Simulation summary

zircon-type ZrSiO4, gap: HSE06, wavelength: 589, thickness: 500 by r2SCAN with independent particles and HSE06's gap, where absorption reaches 1 per μm (remark: by direct transitions alone, 0.32 eV above the indirect gap) → optical absorption edge taken at α = 1 μm⁻¹ 6.81 eV
InYSiO4 in No. 62 by r2SCAN with independent particles and HSE06's gap, where absorption reaches 1 per μm → optical absorption edge taken at α = 1 μm⁻¹ 2.21 eV
B2SeS in No. 160, gap: HSE06, wavelength: 589, thickness: 500 by r2SCAN with independent particles and HSE06's gap, where absorption reaches 1 per μm (remark: by direct transitions alone, 1.45 eV above the indirect gap) → optical absorption edge taken at α = 1 μm⁻¹ 4.04 eV
RbAu (rubidium auride) in No. 225 by r2SCAN with independent particles and HSE06's gap, where absorption reaches 1 per μm → optical absorption edge taken at α = 1 μm⁻¹ 2.65 eV
InKBr2 in No. 11, gap: HSE06, wavelength: 589, thickness: 500 by r2SCAN+rVV10 with independent particles and HSE06's gap, where absorption reaches 1 per μm → optical absorption edge taken at α = 1 μm⁻¹ 1.53 eV
V3SrO7 in No. 59, gap: own, wavelength: 589, thickness: 500 by r2SCAN+U with independent particles and r2SCAN+U's gap, where absorption reaches 1 per μm (remark: by direct transitions alone, 0.17 eV above the indirect gap) → optical absorption edge taken at α = 1 μm⁻¹ 2.35 eV